Calculated properties

ScB4 (P4/mbm), (110) surface, ending in half a plane of Sc2B2 over B
functional: r²SCAN
WF: 3.42 eV

tetragonal Mn2VGa (P4/mmm)
functional: r²SCAN
net magnetization: 1.00 μB/atom
experimental value: Mn2VGa (L2_1, Fm-3m): saturation moment per atom 0.415 μB